Calculated properties

According to rVV10, a two-dimensional structure of ordered PtS0.5Te1.5 (C2/m) (N = 2 layers) has an energy of cleavage of 0.43 J m⁻².
At the r2SCAN+D3(BJ)-ATM level, a two-dimensional structure of InSe3 (P1) (layer count 1) shows an energy of cleavage of 0.26 J m⁻².
According to r2SCAN+D4, a two-dimensional structure of Sb2S2Te (R-3m) (layer count 1) has an energy of cleavage of 0.25 J m⁻².
At the r2SCAN+D3(BJ) level, a sheet of MgSn4ZnO6 (Cm) (2 layers) shows an energy of cleavage of 0.39 J m⁻².
According to r2SCAN+D3(BJ), a two-dimensional structure of LiZnCl3 (Cmc21) (N = 2 layers) has an energy of cleavage of 0.21 J m⁻².
According to r2SCAN+D3(BJ), a two-dimensional structure of TaW2S3Se3 (Cm) (N = 3 layers) has an energy of cleavage of 0.53 J m⁻².
At the HSE06+D3 level, a two-dimensional structure of zirconium diselenide (P-6m2) (N = 5 layers) shows an energy of cleavage of 0.55 J m⁻².
According to r2SCAN+D3(BJ), a two-dimensional structure of magnesium metagermanate (P21/m) (N = 2 layers) has an energy of cleavage of 0.50 J m⁻².
According to r2SCAN+D3(BJ), a two-dimensional structure of MoVS3Se (Pm) (N = 2 layers) has an energy of cleavage of 0.49 J m⁻².
According to r2SCAN+D3(BJ), a two-dimensional structure of Ti2Pt3S5Se5 (Cm) (N = 2 layers) has an energy of cleavage of 0.40 J m⁻².
At the rVV10 level, a two-dimensional structure of niobium ditelluride (P-6m2) (layer count 1) shows an energy of cleavage of 0.53 J m⁻².
At the r2SCAN+D3(BJ) level, a two-dimensional structure of gallium(II) sulfide (C2/m) (N = 2 layers) shows an energy of cleavage of 0.29 J m⁻².
According to rVV10, a sheet of Pt3TeS2Se3 (Cm) (3 layers) has an energy of cleavage of 0.54 J m⁻².
According to r2SCAN+rVV10, a two-dimensional structure of ordered PdSe0.5S1.5 (Pc) (layer count 1) has an energy of cleavage of 0.47 J m⁻².
At the rVV10 level, a two-dimensional structure of BiSb2GaTe6 (Cm) (layer count 1) shows an energy of cleavage of 0.43 J m⁻².
At the PET-OMat-S+D3(BJ) (machine-learned potential) level, a two-dimensional structure of W3Mo2S6Se4 (Cm) (layer count 1) shows an energy of cleavage of 0.52 J m⁻².
According to SevenNet-l3i5+D3(BJ) (machine-learned potential), a two-dimensional structure of CdSbI (P21/m) (layer count 1) has an energy of cleavage of 0.23 J m⁻².
At the rVV10 level, a sheet of Cu2SnCl6 (R-3) (2 layers) shows an energy of cleavage of 0.31 J m⁻².
According to rev-vdW-DF2, a two-dimensional structure of InSbS4 (P2/m) (N = 3 layers) has an energy of cleavage of 0.31 J m⁻².
According to rev-vdW-DF2, a two-dimensional structure of NbPo2H (R3m) (layer count 1) has an energy of cleavage of 0.38 J m⁻².
At the rVV10 level, a two-dimensional structure of VSnPtSe6 (Cm) (N = 2 layers) shows an energy of cleavage of 0.52 J m⁻².
According to r2SCAN+D3(BJ), a two-dimensional structure of ordered CuS0.5Te0.5 (P4mm) (N = 2 layers) has an energy of cleavage of 0.68 J m⁻².
According to rVV10, a two-dimensional structure of PbAt2 (P63mc) (N = 4 layers) has an energy of cleavage of 0.30 J m⁻².
At the PET-OMat-S+D3(BJ) (machine-learned potential) level, a two-dimensional structure of In2Ga6Se7S (Cm) (N = 2 layers) shows an energy of cleavage of 0.29 J m⁻².